First-principles data

r2SCAN+rVV10 run on ordered Hg₀.₅Cd₀.₅Te in No. 156 finished: bulk over shear modulus = 3.30, longitudinal sound speed = 2.97 km/s, transverse sound speed = 1.38 km/s, mean sound speed = 1.55 km/s, Debye temperature = 142 K, minimum lattice thermal conductivity = 0.30 W/(m K)
HSE06 + spin-orbit coupling run on Cu₃AsSeS₃ in No. 8 finished: undoped conductivity over relaxation time (300 K) = 0.00069 ×10¹⁸ per Ω m s, undoped conductivity over relaxation time (600 K) = 0.10 ×10¹⁸ per Ω m s, undoped conductivity over relaxation time (900 K) = 0.74 ×10¹⁸ per Ω m s
r2SCAN+rVV10 run on c-BN(110) with a TbMg(110) overlayer finished: shortest distance across = 2.13 Å, interface dipole = -0.96 eV
HSE06+D3 run on Al₂In₂STe₃ in No. 156, +2% biaxial strain in the (0001) plane, other dimensions held finished: mean distance to the nearest neighbour = 2.663 Å, shortest distance from S to its first shell of neighbours = 2.598 Å, longest distance from S to its first shell of neighbours = 2.598 Å
DFT (r2SCAN) run on WB2 on N-terminated diamond(111) finished: interface energy = 2.75 J/m²
r2SCAN + spin-orbit coupling run on AgCuAl2O4 in P-6m2 (remark: The undoped crystal's own electrons and holes change the coefficient by 10 μV/K or more up to 10¹⁸ per cm³ at 900 K, and the second set's often at heavier doping and lower temperature too. Those values hang on the gap, and on giving electrons and holes the same relaxation time. r2SCAN usually makes a gap too narrow. HSE06 gives these bands a gap of 2.34 eV) finished: undoped Seebeck coefficient (900 K) = -242 μV/K
DFT (PBEsol) run on 10H-ZnS in No. 186, -1.5% biaxial strain in the (11-20) plane finished: lowest optical phonon at the zone centre (negative if imaginary) = 26.57 cm⁻¹, mean electronic relative permittivity = 6.085, long-wavelength refractive index (mean over directions) = 2.467; vs experiment: unstrained ZnS (sphalerite, F-43m): refractive index = 2.37 (at 589 nm); unstrained ZnS (zincblende, F-43m): electronic permittivity = 5.35
PET-OMat-S (machine-learned potential) run on Al₅Co in No. 47 finished: shear modulus (Hill average) = 32.67 GPa, Young's modulus (Hill average) = 88.57 GPa, Poisson's ratio (Hill average) = 0.355, longitudinal speed of sound in a polycrystal = 6.305 km/s, transverse speed of sound in a polycrystal = 2.987 km/s, elastic Debye temperature = 408.9 K
r2SCAN and r2SCAN+rVV10 run on Cd8Te7Se in F-43m (remark: signs depend on the cell's orientation) finished: electrons' part of the Pockels coefficient (r41) = 4.75 pm/V
HSEsol run on CuNb₂ in No. 129 finished: volume = 16 Å³ per atom
hybrid DFT (HSE06) run on Zr₃GeO₈ in No. 47 finished: bulk modulus = 220 GPa
DFT (r2SCAN) run on La₃CSb in No. 63, (011) surface finished: surface energy = 0.7 J/m²
DFT (r2SCAN) run on CaY2In3 in P4/mmm finished: unscreened plasma energy of free electrons = 3.93 eV, lowest plasmon = 12.16 eV, plasmonic quality −ε1/ε2 at 633 nm = 0.02, sunlight absorbed by an opaque piece = 40 %, daylight through a 10 nm film = 17 %, width of hyperbolic range = 0.00 eV
PET-MAD-S 1.6+D3(BJ) (machine-learned potential) run on AlBNP in No. 156 finished: volume = 11 Å³ per atom
DFT (r2SCAN) run on TmPm₂Li₃Se₆ in No. 12 finished: electron mass (along b) = 0.42 m_e, electron mass (along a) = 0.42 m_e, electron mass (normal to the ab plane) = 0.53 m_e
DFT (r2SCAN) run on CuMo₄Ti in No. 216 finished: bulk modulus = 190 GPa